| compound | symmetry | system | method | remark | result |
|---|---|---|---|---|---|
| Ca2YSbO6 | R3 | - | r2SCAN | - | average Bader charge of Ca 1.60 e; average Bader charge of Y 2.23 e; average Bader charge of Sb 3.05 e; average Bader charge of O -1.41 e |
| C12H24N3O12Tb | R3 | - | r2SCAN+rVV10 | - | in-plane (ab) electron effective mass 16 m₀; electron effective mass along the c axis 5.6 m₀ |
| Ti3AlC2/GaN(0001) metal-semiconductor junction | - | - | r2SCAN | - | areal energy density of the interface -1.70 J m⁻² |
| NaCdZn2F7 | Imma | - | r2SCAN | - | dNN(Zn–F) 2.00 angstrom; dNN(Cd–F) 2.19 angstrom; dNN(Na–F) 2.27 angstrom |
| P2TeSe6 | R3 | negative charge carriers (e⁻) | r2SCAN + spin-orbit coupling | The undoped crystal's own electrons and holes change the coefficient by 10 μV/K or more up to 10¹⁸ per cm³ at 900 K, and the second set's often at heavier doping and lower temperature too. Those values hang on the gap, and on giving electrons and holes the same relaxation time. r2SCAN usually makes a gap too narrow. HSE06 gives these bands a gap of 1.58 eV | thermoelectric power at 900 K and a carrier density of 1e+18 cm⁻³ -624 μV K⁻¹; thermoelectric power at 900 K and a carrier density of 1e+19 cm⁻³ -546 μV K⁻¹; thermoelectric power at 900 K and a carrier density of 1e+20 cm⁻³ -350 μV K⁻¹; thermoelectric power at 900 K and a carrier density of 1e+21 cm⁻³ -160 μV K⁻¹ |
| TaV3C2As2 | P3m1 | - | r2SCAN | - | formation energy per atom -0.6 eV atom⁻¹ |
| Rb2ZnSnBr6 | R-3 | - | r2SCAN+rVV10 | - | formation energy per atom -1.3 eV atom⁻¹ |
| Ca2Sr2SiGe | P-4m2 | - | HSE06 | doubtful | reciprocal of the direction-averaged inverse hole effective mass 0.641 m₀ |
| Sc2TiNbGe2 | P-4m2 | +1.5% biaxial strain in the (001) plane | r2SCAN | - | average DOS within approximately ±0.2 eV of the Fermi level 0.663 states/eV per atom; strain energy Es 5.056 meV/atom; avg. in-plane stress (+ = tension) 3.246 GPa |
| Co2RhGa3 | P4/mmm | - | r2SCAN | - | worst-axis resistivity scaling figure of merit ρ0 × λ 38.8 ×10⁻¹⁶ Ω m² |
| KNa2PO3S | Cm | -0.5% biaxial strain in the (001) plane | HSE06+BSE | - | binding energy of the lowest zero-momentum exciton 1.107 eV; energy of the lowest optically active exciton 4.675 eV; refractive index n at 589 nm with electron-hole interaction 1.808 |
| K2Sr2PuO6 | C2/m | - | HSE06 | - | theoretical bandgap energy 2.7 eV |